r²SCAN+rVV10 predicts that Mo2CoAs3 (R-3c) has a highest magnetic moment on any atom of 1.44 μB, a volume magnetization μ$_{0M}$ of 0.00 T, a spin polarization ratio at the Fermi energy (absolute value) of 0.00 % and a min(E$_{non}$-FM) − E$_{FM}$ of -87 meV per magnetic atom.